Calculations on NiV2O6 in Amm2 with PBEsol+DMFT yield a largest lasting magnetic moment of any d shell in the paramagnetic regime of 1.832 μB and an instantaneous d-shell moment (maximum over sites) of 1.887 μB.
Calculations on SrPtIn₆ in P4/mmm, tetragonal with r2SCAN meta-GGA yield a volume of 26 Å3/atom.
Calculations on TiNb₁₂Al₃ in Pmmm, orthorhombic with r2SCAN meta-GGA yield a formation energy of -0.2 eV atom⁻¹.
With r2SCAN meta-GGA, we obtain for Ag₂PdF₈ in P2₁/c, monoclinic an E_above_hull of 32 meV/atom, an E_coh of 2.89 eV atom⁻¹ and a density of 5.62 g cm⁻³.
Calculations on electrons in beta-Ag2Te in P21/c with HSE06 + spin-orbit coupling yield a S at carrier concentration 1e+18 cm⁻³ and T = 900 K of -17 uV/K and a S at carrier concentration 1e+19 cm⁻³ and T = 900 K of -39 uV/K.
With DFT-LDA, we obtain for HfTaNiSi₂ (010) in C2/m, monoclinic (7.6 Å thin film) a work function Φ of 4.3 eV.
Calculations on CeY₂In₃Te₆ in C2/m, monoclinic with r2SCAN+rVV10 yield an E_above_hull of 33 meV/atom, an E_coh of 4.14 eV atom⁻¹ and a density of 5.79 g cm⁻³.
Calculations on glassy Al₁₂.₇Si₁₁.₉Ba₉.₃B₈.₅O₄₃.₂N₁₄.₄ with r2SCAN+rVV10 (remark: a learned potential made the glass) yield a mean bond length of 2.111 angstrom and a formation energy per atom (E_form) of -2.564 eV atom⁻¹.
With r2SCAN meta-GGA, we obtain for GaV₂S₄ in Imm2, orthorhombic a ρ × λ (worst axis) of 240 ×10⁻¹⁶ Ω m².
Calculations on B3P2Sb in Imm2 (at 6 GPa) with GGA-PBEsol yield a lowest Γ-point phonon frequency excluding acoustic modes (imaginary reported as negative) of 168.4 1/cm, a Tr(κ_L)/3 at 300 K of 174.1 W m-1 K-1 and a directionally averaged lattice thermal conductivity at 300 K without isotope scattering of 194.4 W m-1 K-1.
Calculations on P63mc CdSe(11-20) on F-43m BN(110) with r2SCAN+rVV10 with HSE06 band edges yield a valence band step from BN to CdSe of 1.14 eV and a conduction band step from BN to CdSe of -3.20 eV.
With r2SCAN+rVV10, we obtain for Ba₂AgPuS₅ in Cmc2₁, orthorhombic a formation energy of -1.7 eV atom⁻¹.
Calculations on NpCoGe in P1̄, triclinic with r2SCAN meta-GGA yield a net magnetic moment μ of 0.9 Bohr magnetons per atom.
With r2SCAN+rVV10, we obtain for C₂₁H₂₈N₂O₆ in P1, triclinic a ⟨q_Bader⟩(C) of 0.33 e, a ⟨q_Bader⟩(H) of 0.09 e, a ⟨q_Bader⟩(O) of -1.15 e and a ⟨q_Bader⟩(N) of -1.32 e.
Calculations on the NaNO₃(0001) [R3̄c]/ZnGeO₃(0001) [R3̄] heterojunction with r2SCAN+rVV10 with HSE06 band edges yield a valence band step from ZnGeO₃ to NaNO₃ of -0.587 eV and a conduction band step from ZnGeO₃ to NaNO₃ of 0.0808 eV.
Calculations on Fe2MoAl in Fm-3m with r2SCAN meta-GGA yield a density of 7.51 g cm⁻³, an energy relative to the most stable decomposition products of 99 meV/atom, an E_coh of 4.75 eV atom⁻¹ and a total DOS at the Fermi energy of 0.54 per eV per atom.
With HSE06 hybrid DFT, we obtain for HgPbS2 in Cm (remark: without LO-TO splitting) a top zone-centre optical mode of 283 1/cm.
Calculations on magnesium telluride (MgTe) in R3̄m, rhombohedral with r2SCAN+rVV10 yield a ⟨q_Bader⟩(Mg) of 1.61 e and a ⟨q_Bader⟩(Te) of -1.61 e.
Calculations on CF₅NS₂ in P1̄, triclinic with r2SCAN0 yield a calculated smallest direct gap of 5.780 eV.
With r2SCAN meta-GGA, we obtain for Ir4Al8B in I41/acd an orbital-resolved DOS at E_F for Ir 5d (eV⁻¹ per Ir atom) of 0.28, an orbital-resolved DOS at E_F for Al 3p (eV⁻¹ per Al atom) of 0.28 and an orbital-resolved DOS at E_F for B 2p (eV⁻¹ per B atom) of 0.21.
With r2SCAN meta-GGA, we obtain for Mg₄TaNb₃N₈ in R3̄m, rhombohedral a N(E_F) of 0.30 per eV per atom.
Calculations on YMg14Cu in Amm2 with r2SCAN meta-GGA yield a Bader volume averaged over Y sites of 21.5 Å^3, a Bader volume averaged over Mg sites of 19.2 Å^3 and a Bader volume averaged over Cu sites of 46.6 Å^3.
With r2SCAN+rVV10 with HSE06 band edges, we obtain for the MgPSe₃(0001) [R3̄]/ZrSe₂(0001) [P3̄m1] heterojunction a valence band step from ZrSe₂ to MgPSe₃ of -0.842 eV and a conduction band step from ZrSe₂ to MgPSe₃ of 1.31 eV.
With r2SCAN meta-GGA, we obtain for Nb₂RuNiSn₂ in I4̄2d, tetragonal a lowest Γ-point phonon frequency excluding acoustic modes (imaginary reported as negative) of 93.78 1/cm.
Calculations on RbCdRuCl₆ in C2, monoclinic with r2SCAN+rVV10 shifted to the HSE06 gap yield a refractive index extrapolated to infinite wavelength of 1.81, an ε_inf of 3.29, an index of refraction at 589 nm of 2.04, a double refraction at long wavelengths of 0.071, a Δn at 589 nm of 0.346 and a direct absorption onset at α = 1 μm⁻¹ of 2.09 eV.
With GGA-PBEsol, we obtain for InGa₃PSb₃ in Pmm2, orthorhombic (fixed InAl₃PSb₃ cell) (remark: without LO-TO splitting) a top zone-centre optical mode of 296 1/cm.
Calculations on Oᵢ in calcium metagermanate (CaGeO₃) in P1̄, triclinic with r2SCAN with HSE06 band edges yield a zero-phonon line (ZPL) for electron capture at q = -1 of 2.92 eV, a lattice relaxation energy for electron capture by the -1 charge state of 1.73 eV, an average phonon energy for electron capture in charge state -1 of 65 meV, a lower bound on the electron–phonon coupling strength (Huang–Rhys S) for electron capture at defect charge -1 of 26.8, a classical barrier height E_b for radiationless electron capture at defect charge -1 of 0.20 eV and a luminescence band maximum for radiative capture of an electron by the defect with charge -1 of 1.19 eV.
With r2SCAN meta-GGA, we obtain for Pd2O2F3 in C2/c an rms displacement u_rms of Pd along [100] at T = 298 K of 0.070 angstrom, an rms vibrational amplitude of Pd in the b direction at 298 K of 0.071 angstrom, a Pd c-axis RMS displacement at 298 K of 0.068 angstrom, an rms displacement u_rms of O along [100] at T = 298 K of 0.085 angstrom, an rms vibrational amplitude of O in the b direction at 298 K of 0.088 angstrom and an O c-axis RMS displacement at 298 K of 0.085 angstrom.
Calculations on Ba2GaAl in R3m with r2SCAN+rVV10 yield an E_exf of 41.8 meV Å⁻², an energy per atom required to isolate a layer from the bulk of 181 meV/atom, a monolayer DOS at E_F of 1.33 per eV per atom, a monolayer work function of 2.70 eV and a layer height h from lowest to highest nucleus of 4.72 angstrom.
With r2SCAN with HSE06 band edges, we obtain for Sb3Pd on amorphous HfO2 (remark: a learned potential made the glass; doubtful) a hole barrier height of 3.15 eV.
Calculations on TlFeBr₃ in Pnma, orthorhombic with r2SCAN+U+rVV10 yield a ⟨q_Bader⟩(Tl) of 0.70 e, a ⟨q_Bader⟩(Fe) of 1.24 e and a ⟨q_Bader⟩(Br) of -0.65 e.
Calculations on Ti₁₁CuP₈ in Pbam, orthorhombic with r2SCAN meta-GGA yield a net magnetic moment μ of 0.0 Bohr magnetons per atom.